Calculated properties

r2SCAN gives a BiZrO4(1-20) slab [#2] a surface energy of 0.89 J/m2.

r2SCAN+D4+SOC gives a nanosheet of AlAsSiS [#156] (3 layers) a cleavage energy of 0.26 J/m2.

r2SCAN predicts that defect pyrochlore silver antimonate (remark: has imaginary modes; without LO-TO splitting) has an ω_max(Γ) of 824 cm-1.

r2SCAN+U+rVV10 shifted to the HSE06 gap predicts that MoSe6ICl6 [#2] has a calculated onset–gap separation (E_onset − E_gap) of 0.02 eV, a direct absorption edge (α = 10 μm⁻¹) of 1.21 eV, an α at 589 nm (direct transitions only) of 7.6 per μm and an ideal solar cell efficiency η (thickness L = 0.5 μm, direct absorption) of 28.9 %.

r2SCAN gives a self-localized electron in CaMgB14 [#74] (remark: no self-trapped carrier was found) an energy gain upon self-trapping of 0.00 eV.

vdW-DF-C09 gives TaV2 [Cmmm] a density of states N(E) averaged over approximately EF ± 0.2 eV of 1.591 states/eV per atom.

r2SCAN gives ScHf2Pd3 [#123] an ε′(633 nm) of -6.7 and an Im(ε) at 633 nm of 7.3.

r2SCAN+D3(BJ) gives C5H8O3 [#15] an effective mass of electrons of 3.10 m0.

r2SCAN gives MnCoNi14 [Amm2] a magnetic moment of 0.96 μ_B/atom.

r2SCAN gives a copper atom occupying a titanium lattice site in L12 TiPt3 (1 in 8) (remark: doubtful) a density of states N(E) averaged over approximately EF ± 0.4 eV of 0.441 states/eV per atom.

r2SCAN+rVV10 with HSE06 band edges gives a nickel atom occupying a tin lattice site in BaZnSnS4 [#43] (site 16b at 0.07 0.38 0.29) (remark: further charges may be stable) a (−/2−) thermodynamic transition level above the valence band edge of 2.42 eV and a (−/2−) thermodynamic transition level below the conduction band edge of 1.00 eV.

HSE06+D3 gives KHgCdGaPo4 [#82] a cell volume per atom of 33.8 Å^3/atom.

r2SCAN+SOC predicts that the (010) surface of Ag2H2F5 [Immm] (9.6 Å film) (remark: doubtful: it includes the strain energy of another functional's geometry) has a surface energy of 0.18 J/m2.

LDA (VWN) predicts that LaAgPt2Zn2 [#66] has a calculated bandgap energy of 0.00 eV.

r2SCAN+rVV10 predicts that Rb3BiPu2Te6 [C2/m] has an energy above the ground-state hull of 2 meV atom⁻¹, a crystal binding energy relative to isolated atoms of 3.50 eV/atom and a crystallographic density Dx of 6.17 g/cm3.

PBEsol gives Sn3Pb3S2Se4 [#5] (-0.5% biaxial strain in the (010) plane) a cell volume per atom of 26.2 Å^3/atom.